DFT results

| crystal | symmetry | case | functional | result |
|---|---|---|---|---|
| Cd2Zn2SeS3 | C2, #5 | - | AMSET without the carriers' screening of phonons (r2SCAN's bands fitted to HSE06's, with spin-orbit coupling) | n-type carrier mobility at 900 K computed with AMSET 54 cm² V⁻¹ s⁻¹; n-type PF_max at 900 K calculated with AMSET 4.4 μW/(cm K²); Seebeck coefficient calculated with AMSET at 900 K and an electron concentration of 10¹⁹ cm⁻³ -225 μV/K; peak n-type ZT at 900 K with an assumed lattice thermal conductivity 0.31; electron drift mobility along the second-best axis at T = 900 K from AMSET 54 cm² V⁻¹ s⁻¹; electron POP scattering rate at 900 K (undoped crystal) 156.5 per ps |
| LaMo3O6 | P-1, #2 | temperature: 900, bands: hse06, carriers: electrons, doping: 19 | AMSET without the carriers' screening of phonons (r2SCAN's bands fitted to HSE06's, with spin-orbit coupling) | n-type carrier mobility at 900 K computed with AMSET 2 cm² V⁻¹ s⁻¹; electron drift mobility along the second-best axis at T = 900 K from AMSET 1 cm² V⁻¹ s⁻¹; Fröhlich scattering fraction for electrons in the impurity-free crystal at 900 K 98 %; electron POP scattering rate at 900 K (undoped crystal) 469.9 per ps; μ_e (n = 10¹⁹ cm⁻³, 900 K, AMSET) 2 cm² V⁻¹ s⁻¹; σ (AMSET, n_e = 10¹⁹ cm⁻³, T = 900 K) 3 S/cm |